Simulation summary

r2SCAN meta-GGA predicts that Pd₈AgTe₂ (palladium silver telluride) (C2/m, #12) has an interband contribution to ε_2 at 0.5 eV of 95, an interband contribution to ε_2 at 0.75 eV of 54, an interband contribution to ε_2 at 1 eV of 39, an interband contribution to ε_2 at 1.25 eV of 34, an interband contribution to ε_2 at 1.5 eV of 27 and an interband contribution to ε_2 at 2 eV of 20.
r2SCAN meta-GGA predicts that the La-Ni-Ga compound LaNi₃Ga₄ (P4/mmm, #123) has an interband contribution to ε_2 at 3 eV of 12 and an interband contribution to ε_2 at 5 eV of 6.3.
r2SCAN meta-GGA gives Cu₃SiSe₄ (I-42m, #121) an interband contribution to ε_2 at 0.5 eV of 24, an interband contribution to ε_2 at 0.75 eV of 7.1, an interband contribution to ε_2 at 1 eV of 3.5, an interband contribution to ε_2 at 1.25 eV of 1.5, an interband contribution to ε_2 at 1.5 eV of 1.0 and an interband contribution to ε_2 at 2 eV of 0.41.
r2SCAN meta-GGA predicts that the Ru-Al compound Ru₂Al₉ (P2₁/c, #14) has an interband contribution to ε_2 at 0.5 eV of 61, an interband contribution to ε_2 at 0.75 eV of 34, an interband contribution to ε_2 at 1 eV of 29, an interband contribution to ε_2 at 1.25 eV of 24, an interband contribution to ε_2 at 1.5 eV of 22 and an interband contribution to ε_2 at 2 eV of 21.
r2SCAN meta-GGA gives Sr₂MgOsO₆ (strontium magnesium osmium oxide) (I4/m, #87) an interband contribution to ε_2 at 3 eV of 5.8 and an interband contribution to ε_2 at 5 eV of 1.1.
r2SCAN meta-GGA predicts that Y4Ga12Al (Im-3m) has an interband contribution to ε_2 at 3 eV of 15 and an interband contribution to ε_2 at 5 eV of 6.7.
r2SCAN meta-GGA predicts that the Hf-Mo-Al compound Hf₆MoAl (I4/mmm, #139) has an interband contribution to ε_2 at 3 eV of 16 and an interband contribution to ε_2 at 5 eV of 7.8.
r2SCAN meta-GGA gives Y₂PdN₂ (yttrium palladium nitride) (I4/mmm, #139) an interband contribution to ε_2 at 0.5 eV of 5.9, an interband contribution to ε_2 at 0.75 eV of 7.4, an interband contribution to ε_2 at 1 eV of 8.4, an interband contribution to ε_2 at 1.25 eV of 14, an interband contribution to ε_2 at 1.5 eV of 30 and an interband contribution to ε_2 at 2 eV of 8.8.
r²SCAN+rVV10 gives Sr₂NiGe (strontium nickel germanide) (R3m, #160) an interband contribution to ε_2 at 0.5 eV of 71, an interband contribution to ε_2 at 0.75 eV of 28, an interband contribution to ε_2 at 1 eV of 24, an interband contribution to ε_2 at 1.25 eV of 10, an interband contribution to ε_2 at 1.5 eV of 13 and an interband contribution to ε_2 at 2 eV of 5.1.
r2SCAN meta-GGA predicts that CaRhPdGe2 (I-4m2) has an interband contribution to ε_2 at 0.5 eV of 61, an interband contribution to ε_2 at 0.75 eV of 42, an interband contribution to ε_2 at 1 eV of 29, an interband contribution to ε_2 at 1.25 eV of 20, an interband contribution to ε_2 at 1.5 eV of 17 and an interband contribution to ε_2 at 2 eV of 12.
r²SCAN+rVV10 predicts that Y8Ge3Te4S (R-3m) has an interband contribution to ε_2 at 3 eV of 7.5 and an interband contribution to ε_2 at 5 eV of 9.5.
r2SCAN meta-GGA gives La₇Ga₃N₂ (lanthanum gallium nitride) (Cmmm, #65) an interband contribution to ε_2 at 3 eV of 8.6 and an interband contribution to ε_2 at 5 eV of 7.5.
r2SCAN meta-GGA predicts that the Ca-Cu-Au compound Ca₂Cu₂Au (C2/m, #12) has an interband contribution to ε_2 at 3 eV of 6.4 and an interband contribution to ε_2 at 5 eV of 3.4.
r2SCAN meta-GGA predicts that the Ca-Pt-Cu-Al compound Ca₂Pt₃CuAl₄ (P-4m2, #115) has an interband contribution to ε_2 at 3 eV of 4.4 and an interband contribution to ε_2 at 5 eV of 6.2.
r2SCAN meta-GGA predicts that the Rh-Pd-Zn compound Rh₄PdZn₅ (P4/mmm, #123) has an interband contribution to ε_2 at 0.5 eV of 48, an interband contribution to ε_2 at 0.75 eV of 25, an interband contribution to ε_2 at 1 eV of 15, an interband contribution to ε_2 at 1.25 eV of 13, an interband contribution to ε_2 at 1.5 eV of 13 and an interband contribution to ε_2 at 2 eV of 14.
r2SCAN meta-GGA gives the Gd-Th-Pd compound GdThPd₂ (Amm2, #38) an interband contribution to ε_2 at 3 eV of 11 and an interband contribution to ε_2 at 5 eV of 9.9.